tetragonal ScSbS [P4/nmm] by PET-OMAD-S (machine-learned potential) -> unit-cell volume (6 atoms) 126.1 Å³
tetragonal Pb2TiMoO6 [I4/m] by vdW-DF2 -> cell volume 272.4 Å³, number of formula units Z 2, volume per atom 13.62 Å³
chalcopyrite AgAlSe2 by AM05 -> unit cell volume 388.6 Å³, number of formula units Z 4
WPd2Au [R-3m] by PET-MAD-S 1.6 (machine-learned potential) -> unit cell volume (hexagonal axes, Z = 3) 189.1 Å³
fcc Pt by DFT-r2SCAN -> cell volume 61.19 Å³, number of atoms in the cell 4, volume per atom 15.30 Å³
orthorhombic YInO3 by r2SCAN+D3(BJ) -> unit cell volume 256.2 Å³, number of formula units Z 4
triclinic MgZn3Si4N8 [P1] by MACE-MPA-0 (machine-learned potential) -> volume of the conventional unit cell 171.1 Å³, number of formula units Z 1
tetragonal IrIn2 [I4/mcm] by N12 -> cell volume 235.1 Å³, number of atoms in the cell 12
beta-Nb3Br8 by optB88-vdW -> unit cell volume (hexagonal axes, 66 atoms) 1715 Å³
HfTi2N3 [Immm] by PET-OMAD-S (machine-learned potential) -> unit cell volume 120.9 Å³, number of atoms in the cell 12
trigonal In2Ga4PBi5 [P3m1] by DFT (LDA) -> volume of the conventional unit cell (12 atoms) 364.3 Å³
monoclinic La3Au4In7 [C2/m] by DFT-r2SCAN -> volume of the unit cell 682.1 Å³, number of atoms in the cell 28
rhombohedral Sc2InGaSe6 [R3] by DFT-PBEsol -> unit-cell volume (hexagonal axes) 708.1 Å³, number of formula units Z 3, volume per atom 23.60 Å³
tetragonal ThZr4 [I4/m] by DFT-r2SCAN -> unit cell volume (10 atoms) 248.5 Å³
orthorhombic LaYFe2Ge2Si4 [Amm2] by SevenNet-l3i5 (machine-learned potential) -> volume of the unit cell (Z = 2) 341.3 Å³, volume per atom 17.06 Å³
Ag5Ni3 [Amm2] by PET-OMat-S (machine-learned potential) -> unit-cell volume (16 atoms) 241.2 Å³
rocksalt HfN [Fm-3m] by PET-MAD-S 1.6 (machine-learned potential) -> unit cell volume (8 atoms) 92.96 Å³
monoclinic HfTi2TaN4 [C2/m] by DFT-r2SCAN -> cell volume V (32 atoms) 329.0 Å³
BaMo2As2 [I4/mmm] by DFT-r2SCAN -> volume of the conventional unit cell (10 atoms) 222.6 Å³
rhombohedral RbN3 [R-3m] by DFT-PBEsol -> conventional cell volume (hexagonal axes) 277.0 Å³, number of atoms in the cell 12, volume per atom 23.08 Å³
tetragonal PdNi2Ga [P4/mmm] by DFT-PBEsol -> volume of the conventional unit cell 48.74 Å³, number of formula units Z 1
trigonal RuCoCu2Al6 [P3m1] by PET-OMat-S (machine-learned potential) -> unit-cell volume 148.1 Å³, number of formula units Z 1
cubic NiAlSn [F-43m] by mBEEF -> conventional cell volume 201.8 Å³, number of atoms in the cell 12
Pb2HfSe4 [I4/mmm] by MACE-MPA-0 (machine-learned potential) -> conventional cell volume 407.5 Å³, number of atoms in the cell 14
PdPtSb2Se2 [P21] by r2SCAN+rVV10 -> unit cell volume 257.9 Å³, number of atoms in the cell 12
monoclinic PdAg2Cu3Sn2 [Pm] by PET-OMat-S (machine-learned potential) -> unit cell volume (8 atoms) 131.7 Å³, volume per atom 16.46 Å³
trigonal AsGa3N4 [P3m1] by DFT-PBE -> volume of the conventional unit cell 105.2 Å³, number of atoms in the cell 8, volume per atom 13.15 Å³
rhombohedral Hf3CN [R-3] by DFT (LDA) -> cell volume (hexagonal axes, Z = 6) 410.2 Å³
cuprite-type Ag2O by DFT (LDA) -> unit cell volume (6 atoms) 100.3 Å³
orthorhombic BaSrCu2 [Pmmn] by DFT-r2SCAN -> volume of the unit cell 255.4 Å³, number of atoms in the cell 8, volume per atom 31.92 Å³
monoclinic Ag2ZnSnS4 [Pc] by PET-OMAD-S+D3(BJ) (machine-learned potential) -> unit cell volume (Z = 2) 345.2 Å³
tetragonal InSc3Ag2 [P4/mmm] by PET-MAD-S 1.6 (machine-learned potential) -> cell volume (6 atoms) 124.6 Å³, volume per atom 20.77 Å³